Calculations on substitutional Sb on the Nb site (Sb_Nb) (3-fold site) in Nb2S7TeW2 in P3m1 (25% Sb substitution) with r2SCAN yield a near-Fermi-level density of states (DOS, window half-width ≈ 0.4 eV) of 0.366 states/eV per atom. Calculations on Br substituting for S (next to 2 Mo and 1 Ta) in Ta2NbMoS8 in Pmm2 (1 in 16) with r2SCAN yield a near-Fermi-level density of states (DOS, window half-width ≈ 0.4 eV) of 0.421 states/eV per atom. Calculations on NiRhSb2Ti2 in R3m with PBEsol yield a near-Fermi-level density of states (DOS, window half-width ≈ 0.4 eV) of 0.932 states/eV per atom. With PBEsol, we obtain for a neutral vacancy on the Ni sublattice (V_Ni) (site 2 of 5) in CoFe4Ni11 in C2/m (48-site supercell) a near-Fermi-level density of states (DOS, window half-width ≈ 0.4 eV) of 0.831 states/eV per atom, a spin polarization ratio near the Fermi energy of -55.38 %, a total spin magnetic moment of the cell of 58.76 μ_B and a largest single-site spin moment (m_max) of 2.904 μ_B. With SOGGA, we obtain for Co2Ga3V in P4/mmm a near-Fermi-level density of states (DOS, window half-width ≈ 0.4 eV) of 0.673 states/eV per atom. Calculations on ordered NiSe1.5S0.5 in C2/m (biaxially strained by +1.5% in the (010) plane) with r2SCAN+D3(BJ) yield a near-Fermi-level density of states (DOS, window half-width ≈ 0.4 eV) of 0.448 states/eV per atom, a strain energy E_s of 2.831 meV per atom and an avg. in-plane stress (+ = tension) of 1.828 GPa. Calculations on MgZr3Ni8 in Cm with r2SCAN yield a near-Fermi-level density of states (DOS, window half-width ≈ 0.4 eV) of 0.738 states/eV per atom. Calculations on Pr2MnIr2 in C2/m with r2SCAN yield a near-Fermi-level density of states (DOS, window half-width ≈ 0.4 eV) of 0.962 states/eV per atom, a spin polarization ratio near the Fermi energy of 37.32 % and a largest single-site spin moment (m_max) of 3.741 μ_B. Calculations on substitutional La on the Ba site (La_Ba) in Ba4Ca5 in I4/mmm (substitution level 1/12) with r2SCAN yield a near-Fermi-level density of states (DOS, window half-width ≈ 0.4 eV) of 1.468 states/eV per atom. With PBEsol, we obtain for a neutral Al vacancy in Zr3CuAl3Ge2 in P-62m (27-atom cell) a near-Fermi-level density of states (DOS, window half-width ≈ 0.4 eV) of 0.530 states/eV per atom. Calculations on a neutral vacancy on the Zr sublattice (V_Zr) (site 3 of 3) in MoSi2Zr3 in Pmc21 (24-site supercell) with r2SCAN yield a near-Fermi-level density of states (DOS, window half-width ≈ 0.4 eV) of 0.744 states/eV per atom. With HSE06, we obtain for Ge substituting for As in In7As2Sb5 in C2/m (1 in 6) a near-Fermi-level density of states (DOS, window half-width ≈ 0.4 eV) of 0.454 states/eV per atom. Calculations on a neutral Ti vacancy in Mg2TiGa in P4/mmm (32-atom cell) with r2SCAN+rVV10 yield a near-Fermi-level density of states (DOS, window half-width ≈ 0.4 eV) of 0.534 states/eV per atom. With PBEsol, we obtain for Co4Rh in I4/m a near-Fermi-level density of states (DOS, window half-width ≈ 0.4 eV) of 1.315 states/eV per atom, a spin polarization ratio near the Fermi energy of -37.48 % and a largest single-site spin moment (m_max) of 1.736 μ_B. With HSE06, we obtain for substitutional Ag on the In site (Ag_In) in InPd2Zr3 in P4/mmm (substitution level 1/4) a near-Fermi-level density of states (DOS, window half-width ≈ 0.4 eV) of 0.773 states/eV per atom. Calculations on ScTiO in P4/nmm with r2SCAN yield a near-Fermi-level density of states (DOS, window half-width ≈ 0.4 eV) of 0.777 states/eV per atom. With r2SCAN, we obtain for Cu2ZnSnSe2Te2 in Fmm2 a near-Fermi-level density of states (DOS, window half-width ≈ 0.4 eV) of 0.140 states/eV per atom. Calculations on Cr3V in P4/mmm with AM05 yield a near-Fermi-level density of states (DOS, window half-width ≈ 0.4 eV) of 0.634 states/eV per atom. With r2SCAN, we obtain for AgAlMo5Ru in Pmm2 (remark: doubtful: the average over energy may be far from the value at the Fermi level itself, and can even change the other way) a near-Fermi-level density of states (DOS, window half-width ≈ 0.4 eV) of 0.586 states/eV per atom. With r2SCAN+rVV10, we obtain for substitutional Al on the Pt site (Al_Pt) in CuPtZr4 in P4/mmm (substitution level 1/4) a near-Fermi-level density of states (DOS, window half-width ≈ 0.4 eV) of 0.706 states/eV per atom. With TM, we obtain for PdRh3Y4 in P4/mmm a near-Fermi-level density of states (DOS, window half-width ≈ 0.4 eV) of 0.536 states/eV per atom. Calculations on a neutral vacancy on the Se sublattice (V_Se) (next to 6 In) in GaIn5Se2Te4 in P3m1 (36-site supercell) with PBEsol yield a near-Fermi-level density of states (DOS, window half-width ≈ 0.4 eV) of 0.351 states/eV per atom. Calculations on CoNi3Se4 in P-43m with rVV10 yield a near-Fermi-level density of states (DOS, window half-width ≈ 0.4 eV) of 0.904 states/eV per atom, a spin polarization ratio near the Fermi energy of 10.51 %, a largest single-site spin moment (m_max) of 1.173 μ_B, a MCA energy (positive for easy-axis anisotropy) of 0.000 meV per atom, a magnetocrystalline anisotropy energy per unit volume (positive values favor an easy axis) of 0.000 MJ/m³ and an orbital magnetic moment μ_L of the most magnetic species of 0.052 μ_B. With vdW-DF-cx, we obtain for Hf5Te4 in I4/m a near-Fermi-level density of states (DOS, window half-width ≈ 0.4 eV) of 0.587 states/eV per atom. With PBEsol, we obtain for CrLi2Se4Ti in P2/m a near-Fermi-level density of states (DOS, window half-width ≈ 0.4 eV) of 0.470 states/eV per atom, a spin polarization ratio near the Fermi energy of 48.71 % and a largest single-site spin moment (m_max) of 2.873 μ_B. Calculations on HfNi6Ge6 in P6/mmm (-0.75% biaxial strain in the (0001) plane) with LDA yield a near-Fermi-level density of states (DOS, window half-width ≈ 0.4 eV) of 0.590 states/eV per atom. Calculations on AsGa4In4N7 in Pm with r2SCAN yield a near-Fermi-level density of states (DOS, window half-width ≈ 0.4 eV) of 0.054 states/eV per atom. Calculations on substitutional Zn on the Mg site (Zn_Mg) in B4Co4MgSc in P4/mmm (substitution level 1/4) with r2SCAN yield a near-Fermi-level density of states (DOS, window half-width ≈ 0.4 eV) of 0.371 states/eV per atom. Calculations on substitutional Ag on the Au site (Ag_Au) in Au2MnPd9 in P4/mmm (substitution level 1/4) with WC yield a near-Fermi-level density of states (DOS, window half-width ≈ 0.4 eV) of 1.054 states/eV per atom, a spin polarization ratio near the Fermi energy of 2.20 % and a largest single-site spin moment (m_max) of 3.914 μ_B. With r2SCAN, we obtain for CrPt5 in Pm a near-Fermi-level density of states (DOS, window half-width ≈ 0.4 eV) of 1.145 states/eV per atom and a largest single-site spin moment (m_max) of 3.125 μ_B. With PBEsol, we obtain for a neutral Sc-on-Pd antisite (4-fold site) in Sc2HfPd3Ge3 in Amm2 (36-atom cell) a near-Fermi-level density of states (DOS, window half-width ≈ 0.4 eV) of 0.541 states/eV per atom. With WC, we obtain for ordered Ta0.5Nb0.5Al3 in P4/nmm (periodic 2/2 multilayer) a near-Fermi-level density of states (DOS, window half-width ≈ 0.4 eV) of 0.169 states/eV per atom.